Calculated properties

Ba3SrO4 (Cmmm), lanthanum-for-strontium substitution
functional: HSE06
remark: further charges may be stable
(+1/0) donor level above the valence band: 3.40 eV
(+1/0) donor level below the conduction band: 0.00 eV